Calculated properties

r²SCAN+D3(BJ) gives a 2D form of AsSBr (P21/m) (1 monolayer) a surface ionization potential (IP) of 6.47 eV.

r2SCAN predicts that the (001) surface of TlBF4 (Pnma) (ending in F over F and Tl, from the bulk band edges) has a surface ionization potential (IP) of 8.23 eV.